| crystal | symmetry | method | result |
|---|---|---|---|
| α-copper thiocyanate | - | r2SCAN | cell volume V 520.0 Å³; number of formula units Z 8 |
| AlGaAu | F-43m | r2SCAN | cell volume V 219.2 Å³; number of formula units Z 4; volume per atom 18.27 Å³ |
| Al2Ga3ScAs6 | P3m1 | PET-MAD-S 1.6+D3(BJ) (machine-learned potential) | cell volume V 280.9 Å³; number of formula units Z 1; volume per atom 23.41 Å³ |
| Ga5AlTe6 | Cm | LDA | cell volume V (Z = 2) 699.6 Å³ |
| CdLi2SiSe4 | Pna21 | r2SCAN | cell volume V 779.5 Å³; number of formula units Z 4 |
| Nb4Ti | R-3m | TM | cell volume V (hexagonal axes) 264.4 Å³; number of atoms in the cell 15 |
| LuMn2O6 | P-31m | BEEF-vdW | cell volume V (9 atoms) 101.6 Å³; volume per atom 11.28 Å³ |
| InBi2SbSe6 | Pm | r2SCAN | cell volume V 296.9 Å³; number of formula units Z 1 |
| Ga3RhCa4 | Pmm2 | SevenNet-l3i5 (machine-learned potential) | cell volume V 207.5 Å³; number of formula units Z 1 |
| GdKTe4 | P4/nbm | PBE | cell volume V 423.8 Å³; number of atoms in the cell 12; volume per atom 35.32 Å³ |
| SnTiBa2O6 | Fm-3m | HSE06 | cell volume V (Z = 4) 530.8 Å³; volume per atom 13.27 Å³ |
| Sn2CdBa | Amm2 | PBEsol | cell volume V (Z = 2) 264.7 Å³ |
| Co6MoW | P-6m2 | EAM (force field) | cell volume V 97.35 Å³; number of atoms in the cell 8 |
| SnTi2Ba3O9 | Cmmm | r2SCAN | cell volume V (Z = 2) 396.9 Å³ |
| Y5Tl3O12 | R-3 | HSE06 | cell volume V (hexagonal axes) 1780 Å³; number of atoms in the cell 120 |
| AuLi3Cl4 | R3m | r2SCAN50+SOC | cell volume V (hexagonal axes) 510.8 Å³; number of formula units Z 3 |
| Cu3Pd2 | C2/m | r2SCAN | cell volume V (Z = 2) 129.5 Å³; volume per atom 12.95 Å³ |
| NiPtMo2 | I4/mmm | optPBE-vdW | cell volume V 116.1 Å³; number of atoms in the cell 8 |
| Al7Au3Lu | R-3c | PBE | cell volume V (hexagonal axes) 1188 Å³; number of atoms in the cell 66 |
| SnCa2Ba3S6 | C2 | r2SCAN+rVV10+SOC | cell volume V 677.2 Å³; number of atoms in the cell 24 |
| NbTlO4 | P2/c | SevenNet-0+D3(BJ) (machine-learned potential) | cell volume V 155.2 Å³; number of formula units Z 2; volume per atom 12.93 Å³ |
| Pb3Sn3S2Te4 | Pm | MACE-MPA-0 (machine-learned potential) | cell volume V 382.8 Å³; number of atoms in the cell 12 |
| GeTaSe4 | P-6m2 | r2SCAN+rVV10 | cell volume V 135.7 Å³; number of atoms in the cell 6; volume per atom 22.62 Å³ |
| NpKRb2Cl8 | P2/m | r2SCAN+rVV10 | cell volume V 395.3 Å³; number of formula units Z 1 |